1. Ba2Ca2BiPO in I4mm, tetragonal, for T = 300 K: r2SCAN+rVV10 lattice thermal conductivity κL of an individual 100 nm crystallite along the a axis 2.4 W/m-K, intragrain lattice thermal conductivity along b for a grain size of 100 nm 2.4 W/m-K, single-grain lattice thermal conductivity κl (c axis, 100 nm grain) 0.74 W/m-K